First-principles data

We ran DFT (r2SCAN) on HfZrN (P3m1) and found that its site-projected magnetic moment of Zr is 0.04 Bohr magnetons.
When CmSb5O12 (R-3m) is calculated with DFT (r2SCAN), the local magnetic moment on Cm is 6.69 Bohr magnetons.
We ran DFT (r2SCAN) on SrMnCoP₂ (I-4m2) and found that its site-projected magnetic moment of Mn is 3.02 Bohr magnetons, its site-projected magnetic moment of Co is -1.31 Bohr magnetons and its site-projected magnetic moment of P is -0.07 Bohr magnetons.
When CmSbBr₆ (C2) is calculated with r²SCAN+rVV10, the local magnetic moment on Cm is 6.74 Bohr magnetons.